First-principles data

[DFT-PBEsol] MgSi2 (No. 166): absolute entropy at 298.15 K = 78.00 J/(mol K)
[r2SCAN+rVV10] Ag3NpCl8 (No. 166): E_hull = 26 meV/atom, cohesive energy per atom = 3.35 eV/atom, total DOS at the Fermi energy = 0.69 per eV per atom, unrenormalised electronic heat capacity coefficient = 19.6 mJ/(mol K²), crystal density = 4.62 g/cm3, ΔHf (incl. SOC) = -1.268 eV/atom
[r2SCAN, harmonic] Al2WO6 (No. 162): ratio of upper to lower edge energy of the lowest-energy phonon gap with the r2SCAN meta-GGA (taken as 1 if gapless) = 1.01, r2SCAN-calculated energy of zero-point motion = 85.5 meV/atom, DFT (r2SCAN) vibrational entropy at T = 298 K = 112.5 J/(mol K)
[r2SCAN+rVV10] Y3In2Te6 (C2/m): E_hull = 59 meV/atom, cohesive energy per atom = 4.24 eV/atom, total DOS at the Fermi energy = 0.37 per eV per atom, unrenormalised electronic heat capacity coefficient = 9.7 mJ/(mol K²), crystal density = 5.62 g/cm3, ΔHf (incl. SOC) = -1.202 eV/atom